First-principles data

## ScMnInBi3 (space group P4/mbm)
r2SCAN+rVV10 results
unit-cell volume (24 atoms): 610.6 Å³

## Ga2Te5 (space group No. 12)
HSE06+D3(BJ) results
unit-cell volume (14 atoms): 410.9 Å³

## Nb2TiTaC4 (space group No. 156)
r²SCAN results
unit-cell volume: 102.1 Å³
number of formula units Z: 1
volume per atom: 12.77 Å³

## BaIn4GeSi2 (space group No. 123)
SG4 results
unit-cell volume: 200.0 Å³
number of formula units Z: 1

## Ta5W2 (space group C2/m)
r²SCAN results
unit-cell volume: 243.0 Å³
number of formula units Z: 2
volume per atom: 17.36 Å³

## U2Zr6P9 (space group No. 162)
r²SCAN results
unit-cell volume: 349.4 Å³
number of formula units Z: 1

## CaU3P4 (space group No. 65)
r²SCAN results
unit-cell volume: 376.8 Å³
number of atoms in the cell: 16

## FeCo3 (space group Cmmm)
MACE-MPA-0 (machine-learned potential) results
unit-cell volume (Z = 2): 89.78 Å³